Computed values

According to DFT-HSE06, RuCa2LiO6 (space group P21/c) has a computed min. direct gap of 1.09 eV.

At the DFT-r2SCAN level, Al7Au3Dy (space group R-3c) shows an ε2 at 3 eV excluding the intraband (Drude) term of 22 and an ε2 at 5 eV excluding the intraband (Drude) term of 7.0.

At the DFT-r2SCAN level, a Mo dopant on a Sn site in A15 SnTa3 (1/8 substitution) shows a N(E) within ~0.4 eV of EF of 0.871 states/eV per atom.

According to PBEsol+DMFT, Co5Ag3 (space group Pmm2) has a long-time d-shell moment in the paramagnet (maximum over sites) of 1.706 μB and a highest instantaneous on-site magnetic moment of the d electrons of 1.886 μB.

According to r2SCAN+rVV10, Cu2RbFrTe2 (space group Cm) has an effective electron mass at 7° to the [10−1] direction of 0.34 m_0 and an electron mass transverse to that direction of 0.26 m_0.

According to r2SCAN with HSE06 band edges, a Cl dopant on an O site in Ag2SeO3 (space group P21/c) (at (0.27, 0.53, 0.31) on a 4e lattice site) has a (+1/0) level relative to the valence band maximum of 1.69 eV, a (+1/0) level's depth below the conduction band minimum of 1.65 eV, a (0/-1) level relative to the valence band maximum of 2.15 eV and a (0/-1) level's depth below the conduction band minimum of 1.20 eV.

According to DFT-r2SCAN, Mo4Bi2BaO16 (space group C2/c) has a single-crystal elastic constant C46 of 1.9 GPa.

At the DFT-r2SCAN level, Ga3Ni12As (space group P4/mmm) (remark: metallic, and in good metals electrons carry most of the heat) shows a ratio of bulk modulus to shear modulus of 2.09, a vl of 6.00 km s⁻¹, a vt of 3.24 km s⁻¹, a mean sound velocity vm of 3.62 km s⁻¹, a θ_Debye of 483 K and a minimum lattice contribution to the thermal conductivity of 1.4 W m-1 K-1.

According to DFT-HSE06, GaKGeO4 (space group P31c) has a computed min. direct gap of 5.12 eV and a computed electronic band gap Eg with SOC included of 5.11 eV.

At the r2SCAN with HSE06's shift level, amorphous Sn67In17Ge9Si7 oxide (remark: a learned potential made the glass) shows a computed optical gap E_opt from Tauc extrapolation of 2.47 eV and an index of refraction at 633 nm of 2.012.

According to DFT-PBEsol, PbSb2O6 (space group C2/m) (same cell size and shape as PbV2O6) has a lowest optical phonon frequency at Γ (imaginary shown as negative) of 54.70 cm-1.

At the r2SCAN+rVV10 level, Sr4CaY3Te8 (space group R-3m) shows an atomic volume of 32.7 Å3/atom.

According to DFT-r2SCAN, GaZn4Ba2 (space group P21/m) has a N_5d(EF) of Ba in states/(eV·Ba atom) of 1.03, a N_3d(EF) of Zn in states/(eV·Zn atom) of 0.009, a N_4s(EF) of Ga in states/(eV·Ga atom) of 0.063 and a N_4p(EF) of Ga in states/(eV·Ga atom) of 0.64.

According to DFT-r2SCAN, a pair made of an O vacancy and a C dopant on a Si site in low quartz (SiO2) (remark: C_Si–v_O(+2) may not be converged; C_Si–v_O(0) may not be converged; C_Si–v_O(0) has rearranged away from the named sites) has a (+2/0) level relative to the valence band maximum of 2.90 eV.

According to r2SCAN+rVV10, wurtzite CuI (space group P63mc) has a computed bandgap of 1.73 eV. In the lab, CuI (sphalerite, F-43m) shows a band gap of 2.95 eV (298 K, direct).

At the DFT-r2SCAN level, SnCu4Y2Ge3 (space group P-4m2) shows an yttrium electric field gradient (Vzz) of 4.03 ×10²¹ V/m², an Y-site field-gradient asymmetry parameter of 0.12, a tin electric field gradient (Vzz) of -16.9 ×10²¹ V/m² and a Sn-site field-gradient asymmetry parameter of 0.00.